Compound  Symmetry  Case  expt.  Functional  Remark  Result
orthorhombic AlNbBr8  Cmcm  -  -  r²SCAN+rVV10  -  density 3.99 g/cm³; E_hull (compound itself excluded from the hull) 2 meV atom⁻¹; cohesive energy Ec 3.34 eV per atom
GeNb2O6  Cc  at 300 K  -  DFT (r2SCAN)  -  lattice thermal conductivity along the a axis 3.6 W/m-K; lattice thermal conductivity κl in the b direction 4.1 W/m-K; lattice thermal conductivity along the c axis 5.1 W/m-K
CuNbO3 (110)/SnO2 (110) heterointerface  -  -  -  r²SCAN+rVV10 with HSE06 band edges  -  valence-band offset (CuNbO3 minus SnO2) 2.44 eV; conduction-band offset (CuNbO3 minus SnO2) 1.83 eV
tetragonal WMoVCrC2  P4mm  same cell size and shape as NbMoVCrC2  -  DFT (r2SCAN)  -  ⟨dNN⟩ 2.047 Å; mean bond length between the W site and its 5 nearest neighbours 2.201 Å
In2SiSeS2  C2/m  -  -  r²SCAN+rVV10  -  electron effective mass in a direction tilted 15 degrees from the c axis 0.36 m_0; electron mass in a direction 15° away from the perpendicular to the b–c plane 0.70 m_0; effective electron mass in the b direction 0.81 m_0
BiMg2MnO6  R3  -  -  r²SCAN+U  -  Bi 6s electron count per atom (filled states) 1.5; bismuth 6s band centre (filled states only, valence band top at zero) -8.94 eV; Bi 6p electron count per atom (filled states) 1.2; bismuth 6p band centre (filled states only, valence band top at zero) -4.98 eV; Mn 3d electron count per atom (filled states) 4.8; manganese 3d band centre (filled states only, valence band top at zero) -4.58 eV
tetragonal Mg14AgAl  P4/mmm  -  -  DFT (r2SCAN)  metallic, and in good metals electrons carry most of the heat  Pugh's ratio B/G 2.76; vl 5.31 km s⁻¹; transverse wave speed cT 2.62 km s⁻¹; Debye-averaged speed of sound 2.94 km s⁻¹; Debye temperature θD 315 K; minimum lattice contribution to the thermal conductivity 0.76 W/m-K
AgScSnS4  Imma  -  -  DFT (r2SCAN)  -  highest longitudinal-optic (LO) polar mode frequency 363 cm⁻¹
cubic YIr4In  F-43m  -  -  DFT (r2SCAN)  -  Y 4d electron count per atom (filled states) 2.3; Y 4d-band center vs. EF (occupied states) -3.02 eV; Ir 5d electron count per atom (filled states) 7.9; Ir 5d-band center vs. EF (occupied states) -3.01 eV; In 5s electron count per atom (filled states) 1.1; In 5s-band center vs. EF (occupied states) -6.70 eV
(110) MgO surface  -  a half-occupied layer of MgO termination above MgO, from the bulk band edges  MgO (Fm-3m): surface ionisation energy = 6.7 eV (MIES)  hybrid DFT (HSE06)  -  VBM depth below vacuum 6.2 eV
tetragonal W2RhAl  I4/mmm  -  -  MACE-MPA-0 (machine-learned potential)  -  lowest q = 0 optical phonon frequency ν_opt (minus sign if imaginary) 40.31 cm⁻¹
triclinic Zn3Ga2Al2  P-1  -  -  DFT (r2SCAN)  -  C45 18.2 GPa; C46 0.6 GPa; C56 0.2 GPa
tetragonal AgCuCdSiSe4  I-4  hole transport  -  r²SCAN + SOC  The undoped crystal's own electrons and holes change the coefficient by 10 μV/K or more up to 10¹⁸ per cm³ at 600 K and up to 10¹⁹ at 900 K, and the second set's often at heavier doping and lower temperature too. Those values, of which some even have their sign reversed, hang on the gap, and on giving electrons and holes the same relaxation time. r2SCAN usually makes a gap too narrow. HSE06 gives these bands a gap of 1.32 eV  maximum S²σ/τ at 300 K 21 ×10¹⁰ W/(m K² s); maximum S²σ/τ at 600 K 49 ×10¹⁰ W/(m K² s); maximum S²σ/τ at 900 K 63 ×10¹⁰ W/(m K² s)
monoclinic Zr2RhGa2  C2/m  -  -  DFT (r2SCAN)  -  Ga 4p electron count per atom (filled states) 2.4; Ga 4p-band center vs. EF (occupied states) -2.60 eV
tetragonal Y2Ru  I4/mcm  -  -  DFT (r2SCAN)  -  electrical resistivity at 300 K 41 uOhm cm
ZrO2  P42/nmc  -  density = 6.1 g/cm³ (tetragonal, theoretical density); ZrO2 (tetragonal, P42/nmc): smallest direct gap = 5.87 eV (film, nanostructure, 5 nm layers in Al2O3 nanolaminate, Al2O3 absorption subtracted, optical transmission and reflection)  PBE0  -  theoretical minimum direct band gap 6.59 eV; density 6.11 g/cm³; E_hull (compound itself excluded from the hull) 32 meV atom⁻¹
YTiO3F  C2/m  -  -  DFT (r2SCAN)  -  bulk elastic modulus 93 GPa
Ti4CoPd3  P4/mmm  -  -  DFT (r2SCAN)  -  plasma frequency ωp 3.87 eV; vF,rms 3.23 ×10⁵ m/s; bulk resistivity × electron mean free path 11.6 ×10⁻¹⁶ Ω m²; smallest intraband plasma frequency 3.11 eV; maximum plasma frequency 4.20 eV; ρλ along the most favorable axis 9.60 ×10⁻¹⁶ Ω m²
Zr2MoRh  Fm-3m  neutral Mo-on-Zr antisite, 32-atom cell, from the pure elements  -  MACE-MPA-0 (machine-learned potential)  -  E_form 1.1 eV
hexagonal K3HoSi2O7  P63/mcm  at a temperature of 300 K  -  DFT (r2SCAN)  -  lattice thermal conductivity (kL) 1.5 W/m-K; monoisotopic lattice thermal conductivity 1.5 W/m-K; lattice thermal conductivity at a grain size of 100 nm 1.3 W/m-K; thermal diffusivity due to phonons 0.72 mm²/s; ρc_v 2.02 MJ/(m³ K); heat-capacity-weighted anharmonic linewidth-to-frequency ratio in percent 3.7
tetragonal Ca2OTe  P4/nmm  at a temperature of 300 K  -  DFT (r2SCAN)  -  phonon thermal conductivity in the a direction inside one 100 nm grain 4.5 W/m-K; phonon thermal conductivity in the b direction inside one 100 nm grain 4.5 W/m-K; κL along c in a single 100 nm grain 2.7 W/m-K
monoclinic CaPb2UO6  P21/c  -  -  DFT (r2SCAN)  without LO-TO splitting  ω_max(Γ) 700 cm⁻¹
polarite (Pd2PbBi)  -  element: Pd  -  DFT (r2SCAN)  -  mean screening shift of the Pd 3d5/2 core level 0.72 eV
Rb2BiHBr6  Cm  -  -  r²SCAN+rVV10  -  E_above_hull 23 meV atom⁻¹; cohesive energy Ec 2.74 eV per atom; density 4.36 g/cm³; formation energy E_f calculated with spin–orbit coupling (SOC) -1.164 eV per atom
MnO (100) covered by CaHCl (001)  -  -  -  r²SCAN+rVV10  -  interfacial work of separation 0.35 J/m^2; shortest interatomic distance across the interface 2.90 Å; interface dipole (ID) -0.26 eV
orthorhombic TaRh3Co3Al  Amm2  -  -  DFT (PBEsol)  without LO-TO splitting  ω_max(Γ) 323 cm⁻¹
orthorhombic Ga2S3  Imm2  -  Ga2S3 (Cc): cohesive energy = 3.92 eV per atom (heats of formation); Ga2S3 (α): density = 3.65 g/cm³  r²SCAN+rVV10  -  density 3.66 g/cm³; cohesive energy Ec 3.87 eV per atom
monoclinic C12H17N3O2S  Pc  -  -  r²SCAN+rVV10  -  theoretical minimum direct band gap 3.61 eV
NaNO3 (0001) covered by CoSi2 (111)  -  -  -  r²SCAN+rVV10  -  shortest interatomic distance across the interface 1.59 Å; interface dipole (ID) 0.663 eV
BaPdZn2Si  I4mm  -  -  DFT (PBEsol)  -  elastic constant C33 112.8 GPa; elastic constant C44 35.84 GPa; Poisson's ratio (Hill) 0.339; vL (polycrystal) 4.037 km s⁻¹; polycrystalline shear wave velocity 1.993 km s⁻¹; ΘD (elastic) 245.5 K
In4As3P  P-43m  -  -  r²SCAN+rVV10 shifted to the HSE06 gap  -  long-wavelength refractive index 3.33; ε_inf 11.1; n(589 nm) 3.72; direct-transition absorption onset at α = 1 × 10⁴ cm⁻¹ 0.71 eV; theoretical absorption threshold measured from the band-gap energy 0.06 eV; direct-transition absorption onset at α = 10 × 10⁴ cm⁻¹ 2.19 eV
ZrN in contact with GaSb (110)  -  -  -  r²SCAN with HSE06 band edges  this method failed a lab check: a barrier's change between two contacts on one III–V crystal; this method failed a lab check: a barrier's change between two nitrides or other such compounds on Si or Ge  barrier height ΦBn 0.59 eV; barrier height ΦBp -0.06 eV